DFT results

1. antifluorite Na$_{2}$Se (space group Fm$\bar{3}$m): DFT-r2SCAN band edge's slope at 300 K (valence edge at a fixed lattice) 0.50 meV/K, band edge's zero point shift (valence edge at a fixed lattice) 129 meV, band edge's shift at 300 K (valence edge at a fixed lattice) 229 meV
2. BaYAuSe$_{3}$ (space group Cmcm): r²SCAN + spin-orbit coupling undoped Seebeck coefficient with scattering by density of states (900 K) 179 μV/K